Computed values

- CaEuPdPtGe6 in Amm2: r2SCAN meta-GGA (remark: another spin order may be lower) magnetic moment 6.81 μB per formula unit
- MnGa2 in P4/mmm: v2-sregTM (remark: other calculations of this phase find no net moment) total spin moment 1.78 μB per formula unit
- BHS in R3m: r2SCAN+rVV10 net magnetic moment 0.00 μB per formula unit
- Ni₄MgSc in R3̄m: GGA-PBE magnetic moment 0.00 μB/formula unit
- Mn4GeC2As in P-6m2: GGA-PBEsol (remark: other calculations of this phase find no net moment) magnetic moment 6.71 μB per formula unit
- Fe3CoPt2 in P3m1: BLYP (remark: another spin order may be lower) magnetic moment 10.34 μB per formula unit
- ZrLi₂P₂ in P3̄m1: GGA-PBE net magnetic moment 0.00 μB per formula unit
- D019 Al₃Y in P6₃/mmc: r2SCAN meta-GGA magnetic moment 0.00 μB/formula unit
- orthopyroxene MnGeO₃: MS2 (remark: in its own antiferromagnetic order) magnetic moment 0.00 μB/formula unit
- NiCo₂ in Cmcm: r2SCAN meta-GGA net magnetic moment 4.30 μB/formula unit
- LuCo2P2 in I4/mmm: r2SCAN meta-GGA total spin moment 0.00 μB/formula unit
- ZrNI in P4/nmm: r2SCAN+rVV10 magnetic moment 0.00 μB/formula unit
- Ti₂VSe₆ in R3̄: r2SCAN+D3(BJ)-ATM (remark: another spin order may be lower) net magnetic moment 1.21 μB/formula unit
- Sn₂ZnAgAs₄ in I4̄: r2SCAN meta-GGA magnetic moment 0.00 μB/formula unit
- Sc8PtAu2 in C2/m: r2SCAN meta-GGA (remark: the magnetic order is undecided) total spin moment 0.00 μB/formula unit
- Rh₃Ce in Pm3̄m: AM05 total spin moment per formula unit 0.00 μB
- Al₂₄Sr₁₆PO₄₈Se₃ in F4̄3m: r2SCAN meta-GGA (remark: the magnetic order is undecided) total spin moment 1.00 μB per formula unit
- L12 RhMn₃ in Pm3̄m: r2SCAN meta-GGA magnetic moment 3.87 μB/formula unit
- ZnMnCs₂F₆ in P4/mmm: PBE+U net moment per formula unit 0.00 μB
- SnSb₂ in Cmmm: r2SCAN+rVV10 total magnetic moment per formula unit 0.00 μB
- YOI in P4/nmm: r2SCAN+rVV10 net magnetisation per formula unit 0.00 Bohr magnetons
- Ti6VO12 in R-3: r2SCAN meta-GGA total magnetic moment 5.00 μB per formula unit
- Au₃Si₄P₄H in P6₃mc: r2SCAN meta-GGA total magnetic moment 0.00 μB/formula unit
- Ga₂TlKTe₃ in C2/m: r2SCAN+rVV10 net moment 0.00 μB/formula unit